Formula; Space group; Method; Volume of the conventional unit cell [Å³]; Number of atoms in the cell; Volume per atom [Å³]
UInHgBr6; P-31c; r²SCAN+U; 766.8; 18; 42.60